First-principles data

compound  space group  case  theory  total magnetic moment per atom [μB/atom]
ZrMg6Y2  P6/mmm  -  r²SCAN  0.05
YSmO2Br2  Imma  biaxial ε∥ = -1%, (001) plane  HSE06+D3(BJ)  0.83
NbCrF6  I4/mmm  -  r2SCAN+U  0.00
RuMgCl6  P-31m  -  r2SCAN+rVV10  0.00
InGe2  C2/m  -  r²SCAN  0.00
FeWV2  P4/mmm  -  r²SCAN  0.16
IrMgGd4  F-43m  -  r²SCAN  0.01
ThBiLa3O4Te  P4/nmm  -  HSE06  0.00
Ga4Ce3Cl  I4/mcm  -  r²SCAN  0.39
GaMnF5  C2/c  -  r2SCAN+rVV10  0.00
InGeSi  P2/m  -  r²SCAN  0.00
AlBe2KO4  P-3m1  -  r²SCAN  0.00
NiSr3N2O  P4/mmm  keeping the Ba3NiN2O lattice  LDA  0.25
WSc4Lu2N8  C2/m  -  LDA  0.00
Fe2Y4Cd3  P2/m  -  r²SCAN  0.37
AgK12Rb12O6Cl11  C2  -  r2SCAN+rVV10  0.00